DFT results

L12 MnPt$_{3}$ (Pm-3m) | HSE12s | magnetic moment: 5.30 μB/formula unit
MgAu5 (P-62m) | r2SCAN | magnetic moment: 0.00 μB/formula unit
NaCuCr$_{2}$F$_{8}$ (Immm) | PBE (remark: another spin order may be lower) | magnetic moment: 6.0 μB/formula unit
Ni$_{7}$Ga (I4/mmm) | BLYP (remark: another spin order may be lower) | magnetic moment: 2.49 μB/formula unit
Ca$_{3}$Gd$_{9}$Al$_{13}$Si$_{7}$O$_{44}$N$_{4}$ (C2) | r2SCAN (remark: the magnetic order is undecided) | magnetic moment: 7.00 μB/formula unit
Ge$_{2}$Si$_{5}$H$_{2}$ (Aem2) | r2SCAN+D4 | magnetic moment: 0.00 μB/formula unit
Hf$_{5}$Ir$_{2}$Cu$_{3}$AlSn$_{4}$ (Cmc2$_{1}$) | r2SCAN | magnetic moment: 0.00 μB/formula unit
Cs$_{3}$TiF$_{6}$ (I4/mmm) | PBEsol+SOC (remark: another spin order may be lower) | magnetic moment: 1.0 μB/formula unit